orthorhombic iron monoantimonide in Pbcm by DFT-r2SCAN -> energy of formation 0.09 eV/atom; vs experiment: FeSb (P63/mmc): formation enthalpy = -0.0518 eV/atom (298 K)
cubic CaLaIrPd intermetallic in F-43m by DFT-r2SCAN -> energy of formation -0.64 eV/atom
LiAcCl4 in I41/a by r²SCAN+rVV10 -> energy of formation -2.65 eV/atom
trigonal hafnium niobium bismuth phosphide (Hf3NbBi2P2) in P3m1 by DFT-r2SCAN -> energy of formation -0.80 eV/atom
triclinic Na8CmO6 in P-1 by DFT-r2SCAN -> energy of formation -1.73 eV/atom
Li2UMoO6 in P1 by r²SCAN+U -> energy of formation -2.58 eV/atom
rhombohedral tin bismuth arsenide (Sn3Bi2As6) in R3m by r²SCAN+rVV10 -> energy of formation -0.02 eV/atom
tetragonal magnesium tungstate in I41/amd by DFT-r2SCAN -> energy of formation -2.52 eV/atom; vs experiment: MgWO4 (P2/c): formation enthalpy = -366.3 kcal/mol, or -2.647 eV/atom (298 K)
Zr3Pt4P4 in I-42m by DFT-PBEsol -> energy of formation -0.81 eV/atom
tetragonal lanthanum cobalt aluminum boride (La2Co5AlB2) in P4/mbm by DFT-r2SCAN -> energy of formation -0.11 eV/atom
orthorhombic indium chromium sulfide (In2CrS4) in Imma by DFT-r2SCAN -> energy of formation -0.80 eV/atom
LaYScGaC in Pmm2, 2 + 2 superlattice by OFR2 (remark: doubtful: it includes the strain energy of another functional's geometry) -> energy of formation -0.53 eV/atom